Calculated properties

CoAgKCl6 (space group #5)
functional: r2SCAN+U+rVV10
density of states effective mass for electrons: 14 m0
effective density of states in the conduction band at 300 K: 1.3e+21 cm^-3
gap to the next-higher conduction band in the same spin channel: 0.05 eV
effective mass of holes: 6.9 m0
m_h* (DOS): 12 m0
effective density of states in the valence band at 300 K: 9.9e+20 cm^-3

NiNpSn2O8 (space group Cmmm)
functional: r2SCAN+U
density of states effective mass for electrons: 6.2 m0
effective density of states in the conduction band at 300 K: 3.8e+20 cm^-3
gap to the next-higher conduction band in the same spin channel: 0.13 eV
m_h* (DOS): 27 m0
effective density of states in the valence band at 300 K: 3.5e+21 cm^-3
energy separation to the next valence band of the same spin: 0.08 eV

Zr3Ho4O12 (space group #2)
functional: r²SCAN
density of states effective mass for electrons: 2.1 m0
effective density of states in the conduction band at 300 K: 7.8e+19 cm^-3
energy separation between the two lowest conduction bands: 0.36 eV
effective mass of holes: 3.3 m0
m_h* (DOS): 5.7 m0
effective density of states in the valence band at 300 K: 3.4e+20 cm^-3

PdLa2O4 (space group #130)
functional: r²SCAN
density of states effective mass for electrons: 5.5 m0
effective density of states in the conduction band at 300 K: 3.2e+20 cm^-3
energy separation between the two lowest conduction bands: 0.00 eV
effective mass of holes: 1.3 m0
m_h* (DOS): 5.2 m0
effective density of states in the valence band at 300 K: 3e+20 cm^-3

K3SeF (space group #221)
functional: r2SCAN+rVV10
density of states effective mass for electrons: 0.32 m0
effective density of states in the conduction band at 300 K: 4.5e+18 cm^-3
energy separation between the two lowest conduction bands: 1.16 eV
effective mass of holes: 1.7 m0
m_h* (DOS): 4.1 m0
effective density of states in the valence band at 300 K: 2.1e+20 cm^-3

NpLaN3 (space group #74)
functional: r²SCAN
density of states effective mass for electrons: 1.0 m0
effective density of states in the conduction band at 300 K: 2.7e+19 cm^-3
gap to the next-higher conduction band in the same spin channel: 0.02 eV
effective mass of holes: 0.92 m0
m_h* (DOS): 0.98 m0
effective density of states in the valence band at 300 K: 2.4e+19 cm^-3

SnInBr2Cl (space group #44)
functional: r2SCAN+rVV10
density of states effective mass for electrons: 0.55 m0
effective density of states in the conduction band at 300 K: 1e+19 cm^-3
energy separation between the two lowest conduction bands: 0.95 eV
effective mass of holes: 0.31 m0
m_h* (DOS): 0.46 m0
effective density of states in the valence band at 300 K: 8e+18 cm^-3

delafossite InAgO2
functional: r²SCAN
density of states effective mass for electrons: 0.32 m0
effective density of states in the conduction band at 300 K: 4.6e+18 cm^-3
energy separation between the two lowest conduction bands: 4.14 eV
effective mass of holes: 1.3 m0
m_h* (DOS): 8.3 m0
effective density of states in the valence band at 300 K: 6e+20 cm^-3

Fe9(PO4)8 (space group P-1)
functional: r2SCAN+U
density of states effective mass for electrons: 11 m0
effective density of states in the conduction band at 300 K: 9.4e+20 cm^-3
gap to the next-higher conduction band in the same spin channel: 0.00 eV
E_CBM(opposite spin) − E_CBM: 0.06 eV
m_h* (DOS): 14 m0
effective density of states in the valence band at 300 K: 1.3e+21 cm^-3

NH8Cl5 (space group #88)
functional: r2SCAN+rVV10
density of states effective mass for electrons: 0.49 m0
effective density of states in the conduction band at 300 K: 8.7e+18 cm^-3
energy separation between the two lowest conduction bands: 1.15 eV
effective mass of holes: 6.8 m0
m_h* (DOS): 11 m0
effective density of states in the valence band at 300 K: 9.7e+20 cm^-3

Tl2BiPuSe4 (space group P2/m)
functional: r2SCAN+rVV10
density of states effective mass for electrons: 0.48 m0
effective density of states in the conduction band at 300 K: 8.3e+18 cm^-3
gap to the next-higher conduction band in the same spin channel: 0.17 eV
effective mass of holes: 29 m0
m_h* (DOS): 13 m0
effective density of states in the valence band at 300 K: 1.1e+21 cm^-3

MnCaCs2F6 (space group #225)
functional: r2SCAN+U
density of states effective mass for electrons: 0.29 m0
effective density of states in the conduction band at 300 K: 4e+18 cm^-3
gap to the next-higher conduction band in the same spin channel: 1.37 eV
E_CBM(opposite spin) − E_CBM: 0.43 eV
effective mass of holes: 6.0 m0
m_h* (DOS): 16 m0

C16H8BrClF3NO (space group #2)
functional: r2SCAN+rVV10
density of states effective mass for electrons: 9.7 m0
effective density of states in the conduction band at 300 K: 7.6e+20 cm^-3
energy separation between the two lowest conduction bands: 0.00 eV
effective mass of holes: 3.8 m0
m_h* (DOS): 4.1 m0
effective density of states in the valence band at 300 K: 2.1e+20 cm^-3

Te (space group #186)
functional: r2SCAN+rVV10
density of states effective mass for electrons: 0.16 m0
effective density of states in the conduction band at 300 K: 1.6e+18 cm^-3
energy separation between the two lowest conduction bands: 0.33 eV
effective mass of holes: 0.32 m0
m_h* (DOS): 0.41 m0
effective density of states in the valence band at 300 K: 6.5e+18 cm^-3
lab value: Te (P3121): hole mass = 0.19 m_e (density-of-states)

Ag2SbBS4 (space group #31)
functional: r²SCAN
density of states effective mass for electrons: 1.3 m0
effective density of states in the conduction band at 300 K: 3.6e+19 cm^-3
energy separation between the two lowest conduction bands: 0.08 eV
effective mass of holes: 0.82 m0
m_h* (DOS): 1.4 m0
effective density of states in the valence band at 300 K: 4.1e+19 cm^-3

CrBeSm3S7 (space group #173)
functional: r²SCAN
density of states effective mass for electrons: 5.1 m0
effective density of states in the conduction band at 300 K: 2.9e+20 cm^-3
gap to the next-higher conduction band in the same spin channel: 0.00 eV
effective mass of holes: 1.0 m0
m_h* (DOS): 1.2 m0
effective density of states in the valence band at 300 K: 3.2e+19 cm^-3

PuMnBa2O6 (space group #225)
functional: r2SCAN+U
density of states effective mass for electrons: 4.2 m0
effective density of states in the conduction band at 300 K: 2.2e+20 cm^-3
gap to the next-higher conduction band in the same spin channel: 0.15 eV
E_CBM(opposite spin) − E_CBM: 0.95 eV
effective mass of holes: 0.57 m0
m_h* (DOS): 2.2 m0

type-V clathrate Si
functional: r²SCAN
density of states effective mass for electrons: 1.7 m0
effective density of states in the conduction band at 300 K: 5.6e+19 cm^-3
energy separation between the two lowest conduction bands: 0.00 eV
effective mass of holes: 1.2 m0
m_h* (DOS): 2.3 m0
effective density of states in the valence band at 300 K: 8.5e+19 cm^-3
lab value: Si (phase not stated): hole mass = 0.16 m_e (smallest effective mass)

CaGe4O9 (space group #5)
functional: r²SCAN
density of states effective mass for electrons: 0.37 m0
effective density of states in the conduction band at 300 K: 5.6e+18 cm^-3
energy separation between the two lowest conduction bands: 2.75 eV
effective mass of holes: 8.7 m0
m_h* (DOS): 19 m0
effective density of states in the valence band at 300 K: 2e+21 cm^-3

OsInO4 (space group #14)
functional: r²SCAN
density of states effective mass for electrons: 1.6 m0
effective density of states in the conduction band at 300 K: 4.9e+19 cm^-3
gap to the next-higher conduction band in the same spin channel: 0.66 eV
effective mass of holes: 2.4 m0
m_h* (DOS): 5.1 m0
effective density of states in the valence band at 300 K: 2.9e+20 cm^-3

BeRbCsCl4 (space group #11)
functional: r2SCAN+rVV10
density of states effective mass for electrons: 0.41 m0
effective density of states in the conduction band at 300 K: 6.6e+18 cm^-3
energy separation between the two lowest conduction bands: 0.95 eV
effective mass of holes: 2.6 m0
m_h* (DOS): 5.7 m0
effective density of states in the valence band at 300 K: 3.4e+20 cm^-3

NpScO3 (space group #62)
functional: r²SCAN
density of states effective mass for electrons: 8.9 m0
effective density of states in the conduction band at 300 K: 6.6e+20 cm^-3
gap to the next-higher conduction band in the same spin channel: 0.00 eV
effective mass of holes: 29 m0
m_h* (DOS): 23 m0
effective density of states in the valence band at 300 K: 2.8e+21 cm^-3

CsLaSe2O8 (space group #147)
functional: r²SCAN
density of states effective mass for electrons: 0.74 m0
effective density of states in the conduction band at 300 K: 1.6e+19 cm^-3
energy separation between the two lowest conduction bands: 0.56 eV
effective mass of holes: 5.2 m0
m_h* (DOS): 8.8 m0
effective density of states in the valence band at 300 K: 6.5e+20 cm^-3

SnMgNa2 (space group #194)
functional: r²SCAN
density of states effective mass for electrons: 0.41 m0
effective density of states in the conduction band at 300 K: 6.6e+18 cm^-3
energy separation between the two lowest conduction bands: 2.40 eV
effective mass of holes: 0.52 m0
m_h* (DOS): 2.4 m0
effective density of states in the valence band at 300 K: 9.4e+19 cm^-3